First-principles data

## BaGe$_{2}$Li [Pnma]
r2SCAN results
CIELAB lightness L*: 65
a* (CIELAB colour): 2
CIELAB yellow-blue coordinate b*: -6
CIELAB chroma: 7

## Ca2NiSn6 [Amm2]
r2SCAN results
DOS(E$_{F}$): 0.41 per eV per atom

## wurtzite ZnS [P63mc], electrons
PBEsol on HSE06 bands results
energy of the highest-frequency phonon mode: 43 meV

## Ni2Ge [P-62m]
r2SCAN results
D(E) averaged from about 0.2 eV below to about 0.2 eV above E$_{F}$: 0.313 states/eV per atom

## C$_{3}$Ti$_{4}$ (3 1 1) surface [C2/m]
r2SCAN+rVV10 results
specific surface energy: 2.64 J/m2

## Ba$_{3}$HfO$_{9}$Sn$_{2}$ [P$\bar{3}$m1]
r2SCAN shifted to the HSE06 gap results
long-wavelength refractive index: 1.99
optical permittivity ε$_{opt}$: 3.94
real part of the complex refractive index at 589 nm: 2.02
double refraction at long wavelengths: 0.001
Δn(589 nm): 0.001
Abbe number: 41

## CuGe$_{12}$P$_{3}$Si$_{16}$ [P1]
r2SCAN results
compression modulus: 86 GPa

## InPdZr [P6$_{3}$/mmc]
SevenNet-l3i5 (machine-learned potential) results
lowest optical phonon frequency at Γ (imaginary shown as negative): 75.26 cm^-1

## TiNi5Zn4 [P4/mmm]
r2SCAN results
elastic constant C$_{11}$: 233 GPa
elastic constant C$_{12}$: 113 GPa
elastic constant C$_{13}$: 160 GPa
elastic constant C$_{33}$: 193 GPa
elastic constant C$_{44}$: 115 GPa
elastic constant C$_{66}$: 76.6 GPa

## CuMn4S8 [F-43m]
r2SCAN results
Drude plasma frequency: 2.18 eV
Fermi velocity v$_{F}$ (rms): 3.22 ×10⁵ m/s
interconnect figure of merit ρλ: 34.3 ×10⁻¹⁶ Ω m²
transport spin polarization: 96 %

## B$_{2}$Ca$_{3}$N$_{4}$ [C2/m]
r2SCAN results
computed E$_{g}$: 3.10 eV

## Si–N glass (42.9 at.% Si and 57.1 at.% N), S dopant on a Si site
HSE06 results
remark: this method missed its lab check in oxides; a learned potential made the glass; only 3 of 6 sites gave a value
standard deviation of the site distribution of vertical levels for the +2 to +1 transition, referenced to the valence band top: 0.15 eV

## O$_{6}$SnSr$_{2}$V [P2$_{1}$/c]
r2SCAN+U results
magnitude of m$_{s}$(V) with SOC: 0.80 μB
net μ$_{spin}$ (SOC): 1.00 μB per formula unit

## CdF$_{8}$NaZn$_{2}$ [I$\bar{4}$]
r2SCAN results
enthalpy of formation: -2.36 eV atom⁻¹

## RbNa2BO3 [Pmmn], interstitial H
r2SCAN with HSE06 band edges results
no. of unpaired electrons for defect charge +1: 0.00
no. of unpaired electrons for defect charge 0: 1
no. of unpaired electrons for defect charge -1: 0.00

## CuInRuSc [Pmmm]
r2SCAN results
abs(C$_{Q}$) for Ru: 116 MHz
highest nuclear quadrupole resonance frequency of ruthenium: 33.4 MHz
main component V$_{zz}$ of the EFG tensor at Cu: 2.76 ×10²¹ V/m²
electric field gradient asymmetry η at the copper nucleus: 0.48
abs(C$_{Q}$) for Cu: 14.7 MHz
highest nuclear quadrupole resonance frequency of copper: 7.62 MHz

## CaCoOS [P6$_{3}$mc]
r2SCAN results
number of 3d electrons per cobalt atom in filled states: 7.4
DOS-weighted average of E − E$_{VBM}$ over occupied Co 3d states: -2.36 eV
number of 2p electrons per oxygen atom in filled states: 5.3
DOS-weighted average of E − E$_{VBM}$ over occupied O 2p states: -3.18 eV
number of 3p electrons per sulfur atom in filled states: 5.1
DOS-weighted average of E − E$_{VBM}$ over occupied S 3p states: -3.54 eV

## Nb$_{3}$Si [I$\bar{4}$], at 300 kelvin
r2SCAN results
remark: metallic, and in good metals electrons carry most of the heat; the lattice part leaves out scattering by electrons, so may be too high
phonon thermal conductivity along the a axis: 5.7 W/mK
lattice thermal conductivity along the b axis: 5.7 W/mK
c-axis phonon thermal conductivity k$_{ph}$: 8.9 W/mK

## LaNi4Al [P-6m2]
r2SCAN results
CIELAB lightness L*: 81
a* (CIELAB colour): 1
CIELAB yellow-blue coordinate b*: 7
CIELAB chroma: 7

## Ni$_{2}$SSe$_{2}$Sn [C2/m]
rev-vdW-DF2 results
D(E) averaged from about 0.4 eV below to about 0.4 eV above E$_{F}$: 0.540 states/eV per atom

## Sn5SSe3Te [R3m], -1.5% uniaxial strain along [0001]
r2SCAN results
lowest optical phonon frequency at Γ (imaginary shown as negative): -61.95 cm^-1

## AlNiS$_{7}$Sm$_{3}$ [P6$_{3}$]
r2SCAN and HSE06 results
remark: signs depend on the cell's orientation
piezoelectric coefficient e14: -0.03 C/m²
piezoelectric coefficient e15: 0.11 C/m²
piezoelectric coefficient e31: 0.07 C/m²
piezoelectric coefficient e33: -0.98 C/m²

## CoGa$_{2}$ [P4/mmm]
r2SCAN+rVV10 results
atomic volume: 14.5 A^3/atom

## B$_{2}$S$_{4}$Sr [Cccm]
DD-RSH-CAM results
computed lowest direct bandgap: 4.094 eV